DFT results

## YFeC (P42/mmc), Lu substituting for Y, 1 in 8
r²SCAN+rVV10 results
DOS near EF (about ±0.4 eV): 0.640 states/eV per atom
spin polarization around the Fermi energy: -44.47 %
total magnetization of the cell: 12.71 μB
largest single-site spin moment (m_max): 1.861 μB

## Fr3Fe2Cl9 (No. 194)
r²SCAN+U+rVV10 results
remark: without LO-TO splitting
highest optical phonon frequency at Γ: 330 cm-1